Simulation summary

Co$_{2}$RbSbCl$_{8}$ (space group R-3, No. 148); r2SCAN+U+rVV10; distance to the convex hull: 77 meV atom⁻¹; volumetric mass density: 3.20 g/cm3; heat of formation with spin-orbit effects included: -1.181 eV/atom